DFT results

hexagonal YSiB (P-6m2, No. 187) was studied in r²SCAN, from the Fermi surface, where its mean plasma frequency equals 3.66 eV.